Calculated properties

When CaPtN [P4$_2$/mmc, tetragonal] is calculated with r²SCAN, the quadrupole coupling size (N) is 0.524 MHz and the highest NQR line (N) is 0.447 MHz. We ran r²SCAN on ScHfCS [P$\bar{3}$m1, trigonal] and found that its quadrupole coupling size (Hf) is 51.4 MHz, its highest NQR line (Hf) is 11.0 MHz, its field gradient Vzz (S) is 2.39 ×10²¹ V/m², its field gradient's asymmetry (S) is 0.00, its quadrupole coupling size (S) is 4.02 MHz and its highest NQR line (S) is 2.01 MHz. We ran r²SCAN+U on CaCuCmO$_3$Cl [P4/nmm, tetragonal] and found that its quadrupole coupling size (Cu) is 41.7 MHz, its highest NQR line (Cu) is 20.8 MHz, its field gradient Vzz (Cl) is 0.24 ×10²¹ V/m², its field gradient's asymmetry (Cl) is 0.01, its quadrupole coupling size (Cl) is 0.472 MHz and its highest NQR line (Cl) is 0.236 MHz. We ran r²SCAN on La$_2$MgPd$_3$Ga$_4$ [P$\bar{4}$m2, tetragonal] and found that its quadrupole coupling size (Mg) is 2.10 MHz and its highest NQR line (Mg) is 0.629 MHz. We ran r²SCAN on Hf$_2$IrZn [P4/mmm, tetragonal] and found that its quadrupole coupling size (Zn) is 7.75 MHz and its highest NQR line (Zn) is 2.32 MHz. We ran r²SCAN+U+rVV10 on KCoFe$_2$Br$_8$ [P1, triclinic] and found that its quadrupole coupling size (Co) is 78.5 MHz and its highest NQR line (Co) is 16.8 MHz. When TiNb2Rh9 [P4/mmm] is calculated with r²SCAN, the quadrupole coupling size (Nb) is 1.03 MHz and the highest NQR line (Nb) is 0.172 MHz. When Pt2HfO6 [P-31m] is calculated with r²SCAN, the quadrupole coupling size (O) is 8.67 MHz and the highest NQR line (O) is 2.57 MHz. We ran r²SCAN on Sc$_4$TiAl$_3$ [P4/mmm, tetragonal] and found that its quadrupole coupling size (Ti) is 0.403 MHz and its highest NQR line (Ti) is 0.086 MHz. When Sr$_2$MnCu$_3$Ge$_4$ [P$\bar{4}$m2, tetragonal] is calculated with r²SCAN, the quadrupole coupling size (Mn) is 6.43 MHz and the highest NQR line (Mn) is 1.93 MHz. We ran r²SCAN+rVV10 on CsHI [Immm] and found that its quadrupole coupling size (H) is 0.210 MHz, its highest NQR line (H) is 0.159 MHz, its field gradient Vzz (I) is -0.96 ×10²¹ V/m², its field gradient's asymmetry (I) is 0.43, its quadrupole coupling size (I) is 16.0 MHz and its highest NQR line (I) is 4.65 MHz. When SrBiMnFeO6 [R3] is calculated with r²SCAN+U, the quadrupole coupling size (Bi) is 191 MHz, the highest NQR line (Bi) is 31.8 MHz, the field gradient Vzz (Mn) is -0.20 ×10²¹ V/m², the field gradient's asymmetry (Mn) is 0.00, the quadrupole coupling size (Mn) is 1.62 MHz and the highest NQR line (Mn) is 0.486 MHz.